DFT results

With r²SCAN, we obtain for Ba2P (space group Pnma) a unit cell volume of 423.7 Å³, a number of atoms in the cell of 12 and a volume per atom of 35.31 Å³.
Calculations on AgCoO2 (space group R-3m) with PBE+U yield a unit cell volume (hexagonal axes) of 134.5 Å³ and a number of formula units Z of 3.
With GGA-PBE, we obtain for tetragonal SrAl₂ZrO₆ (space group P4/mmm) a unit cell volume of 102.9 Å³ and a number of atoms in the cell of 10.
With PET-OMat-S (machine-learned potential), we obtain for PtPd4Ni4 (space group I4/mmm) a unit cell volume (18 atoms) of 242.8 Å³.
Calculations on tetragonal Zn₄S₃Se (space group P4̄m2) with GGA-PBEsol yield a unit cell volume of 159.7 Å³, a number of formula units Z of 1 and a volume per atom of 19.96 Å³.
Calculations on monoclinic Cs₂BeO₂ (space group P2₁/c) with r²SCAN yield a unit cell volume of 444.4 Å³ and a number of atoms in the cell of 20.
Calculations on orthorhombic Mg₁₄NbZn (space group Amm2) with r²SCAN yield a unit cell volume of 682.2 Å³ and a number of formula units Z of 2.
With r²SCAN+rVV10, we obtain for triclinic C₁₄H₁₂F₂N₆O₂S (space group P1̄) a unit cell volume (74 atoms) of 730.4 Å³.